Calculated properties

| formula | theory | volume change on forming from the elements [%] | heat of formation [kJ/mol] | energy above competing phases [kJ/mol] | Young's modulus [GPa] | bulk modulus [GPa] | shear modulus [GPa] |
|---|---|---|---|---|---|---|---|
| crystalline Ag2Ga | DFT-r2SCAN | -6.49 | -3.12 | -3.12 | 75.900 | 97.0 | 27.7 |